First-principles data

crystal; space group; system; method; result
ZrHfSr2P4; #10; -; DFT (r2SCAN); "energy above the ground-state hull 0.0 meV atom⁻¹; atomisation energy per atom 5.06 eV atom⁻¹; total DOS at the Fermi energy 0.10 per eV per atom; bare Sommerfeld coefficient 1.76 mJ/(mol K²); ρ 5.15 g/cm^3; formation energy per atom including spin-orbit coupling -1.415 eV atom⁻¹"
Ni2RbF6; #227; -; r²SCAN+U; "energy above the ground-state hull 21 meV atom⁻¹; total DOS at the Fermi energy 0.16 per eV per atom; bare Sommerfeld coefficient 3.42 mJ/(mol K²); ρ 4.13 g/cm^3"
CoSbAsO6; #163; -; r²SCAN+U; "vibrational entropy at 50 K 6.3 J/(mol K); vibrational entropy at 100 K 29.7 J/(mol K); vibrational entropy at 200 K 88.2 J/(mol K); vibrational entropy at 298 K 143.1 J/(mol K); vibrational entropy at 600 K 272.7 J/(mol K); vibrational entropy at 1000 K 379.8 J/(mol K)"
Sn2TiSc3N2; #156; biaxial ε_∥ = -0.8%, (0001) plane; PBEsol+DMFT; coefficient of the T-linear term in the electronic heat capacity 7.640 mJ/(mol K²)
LiScO2 (lithium scandate); #141; -; DFT (r2SCAN); "vibrational entropy at 50 K 2.0 J/(mol K); vibrational entropy at 100 K 10.8 J/(mol K); vibrational entropy at 200 K 39.6 J/(mol K); vibrational entropy at 298 K 66.8 J/(mol K); vibrational entropy at 600 K 126.8 J/(mol K); vibrational entropy at 1000 K 175.6 J/(mol K)"
BaAu2SiSe4; I222; -; r²SCAN+rVV10; "vibrational entropy at 50 K 73.6 J/(mol K); vibrational entropy at 100 K 155.2 J/(mol K); vibrational entropy at 200 K 266.4 J/(mol K); vibrational entropy at 298 K 339.2 J/(mol K); vibrational entropy at 600 K 473.6 J/(mol K); vibrational entropy at 1000 K 575.2 J/(mol K)"
CuAu2Ti; #99; -; PBEsol+DMFT; coefficient of the T-linear term in the electronic heat capacity 19.568 mJ/(mol K²)
Ni7Sr9O21; #167; -; r²SCAN+U; "vibrational entropy at 50 K 56 J/(mol K); vibrational entropy at 100 K 211 J/(mol K); vibrational entropy at 200 K 525 J/(mol K); vibrational entropy at 298 K 792 J/(mol K); vibrational entropy at 600 K 1354 J/(mol K); vibrational entropy at 1000 K 1809 J/(mol K)"
Sn2Zn2SbAs3; #5; -; r²SCAN+rVV10; "heat capacity at constant volume (50 K) 70.4 J/(mol K); heat capacity at constant volume (100 K) 134.4 J/(mol K); heat capacity at constant volume (200 K) 178.4 J/(mol K); heat capacity at constant volume (298 K) 189.6 J/(mol K); heat capacity at constant volume (600 K) 196.8 J/(mol K); heat capacity at constant volume (1000 K) 198.4 J/(mol K)"
W6VNb; #65; -; DFT (r2SCAN); "energy above the ground-state hull 21 meV atom⁻¹; atomisation energy per atom 7.42 eV atom⁻¹; total DOS at the Fermi energy 0.38 per eV per atom; bare Sommerfeld coefficient 7.20 mJ/(mol K²); ρ 16.4 g/cm^3; formation energy per atom including spin-orbit coupling -0.045 eV atom⁻¹"
In2NiBiO6; #146; -; r²SCAN+U; "energy above the ground-state hull 94 meV atom⁻¹; total DOS at the Fermi energy 0.16 per eV per atom; bare Sommerfeld coefficient 3.8 mJ/(mol K²); ρ 7.75 g/cm^3; formation energy per atom including spin-orbit coupling -1.436 eV atom⁻¹"
SrPdZn2Si; Imm2; -; DFT (r2SCAN); "energy above the ground-state hull 60 meV atom⁻¹; atomisation energy per atom 3.19 eV atom⁻¹; total DOS at the Fermi energy 0.42 per eV per atom; bare Sommerfeld coefficient 4.90 mJ/(mol K²); ρ 6.08 g/cm^3"